{"formula": "AlN (aluminium nitride)", "xc": "diffusion Monte Carlo on cohesion (with LDA's fixed nodes)", "diffusion Monte Carlo cohesive energy [eV per atom]": 5.84, "experiment": "cohesive energy = 266.96 kcal/mol (enthalpy of atomisation at 298.15 K)"}